Simulation summary

Formula	Method	Remark	Young's modulus (Y) [GPa]	Average coordination number	Average nearest-neighbor bond length [Å]	Formation energy [eV per atom]	p [GPa]
glassy Si0.514B0.486:H (28 at.% H, ρ = 2.081 g/cm³)	r2SCAN+rVV10	a learned potential made the glass	100.504	4.983	2.022	0.145	2.959